Simulation summary

AM05 predicts that silver incorporated on the titanium sublattice (Ag_Ti) in L12 Ir3Ti (1 in every 8 substituted) has a density of states within about 0.4 eV of the Fermi energy of 0.839 states/eV per atom.